DFT results

Within AMSET (r2SCAN's bands fitted to HSE06's, with spin-orbit coupling), TlNbCl6 (space group R-3) (temperature: 300, bands: hse06, carriers: holes, doping: 19) is found to have a POP share of the total hole scattering rate at room temperature (pure crystal) of 98 %, a 1/τ$_{POP}$ (holes, pure crystal, 300 K) of 857.4 per ps and a S (AMSET, p = 10¹⁹ cm⁻³, T = 300 K) of 482 μV/K. Within AMSET (r2SCAN's bands fitted to HSE06's, with spin-orbit coupling), La$_2$GeI$_2$ (space group R$\bar{3}$m, No. 166) (temperature: 300, bands: hse06, carriers: holes, doping: 19) is found to have a POP share of the total hole scattering rate at room temperature (pure crystal) of 89 %, a 1/τ$_{POP}$ (holes, pure crystal, 300 K) of 104.4 per ps and a S (AMSET, p = 10¹⁹ cm⁻³, T = 300 K) of 312 μV/K.